{"compound": "Mg3Rh2In", "space_group": "Cmmm", "method": "DFT (r2SCAN)", "DOS(EF) [per eV per atom]": 0.40}
{"compound": "Sc3PTe2", "space_group": "C2/m, no. 12", "method": "DFT (r2SCAN)", "DOS(EF) [per eV per atom]": 0.58}
{"compound": "CaY3Zr2N6", "space_group": "C2/m", "method": "DFT (r2SCAN)", "DOS(EF) [per eV per atom]": 0.14}
{"compound": "La2RuZn6", "space_group": "C2/m", "method": "DFT (r2SCAN)", "DOS(EF) [per eV per atom]": 0.37}
{"compound": "MgNi2Ir", "space_group": "Cmmm", "method": "DFT (r2SCAN)", "DOS(EF) [per eV per atom]": 0.85}
{"compound": "Zn6GdLaSi3", "space_group": "P-6, no. 174", "method": "DFT (r2SCAN)", "DOS(EF) [per eV per atom]": 0.12}
{"compound": "IrNiBaSi2", "space_group": "I-4m2, no. 119", "method": "DFT (r2SCAN)", "DOS(EF) [per eV per atom]": 0.48}
{"compound": "SnPtMg2Sr", "space_group": "I4mm, no. 107", "method": "DFT (r2SCAN)", "DOS(EF) [per eV per atom]": 0.52}
{"compound": "PdAu5In2", "space_group": "Pbam", "method": "DFT (r2SCAN)", "DOS(EF) [per eV per atom]": 0.34}
{"compound": "NiCo2Si2", "space_group": "P4/mbm, no. 127", "method": "DFT (r2SCAN)", "DOS(EF) [per eV per atom]": 0.54}
{"compound": "RuZr3Sc3Te2", "space_group": "P-62m, no. 189", "method": "DFT (r2SCAN)", "DOS(EF) [per eV per atom]": 0.45}
{"compound": "BiPd2BaSb", "space_group": "P21/m, no. 11", "method": "r2SCAN+rVV10", "DOS(EF) [per eV per atom]": 0.48}
{"compound": "K5WO6", "space_group": "C2/m", "method": "DFT (r2SCAN)", "DOS(EF) [per eV per atom]": 0.66}
{"compound": "NpCu2Ge2", "space_group": "I4/mmm", "method": "DFT (r2SCAN)", "DOS(EF) [per eV per atom]": 0.26}
{"compound": "MoZrB2", "space_group": "Amm2, no. 38", "method": "DFT (r2SCAN)", "DOS(EF) [per eV per atom]": 0.15}
{"compound": "HgPb4Se5", "space_group": "I4/mmm, no. 139", "method": "r2SCAN+rVV10", "DOS(EF) [per eV per atom]": 0.035}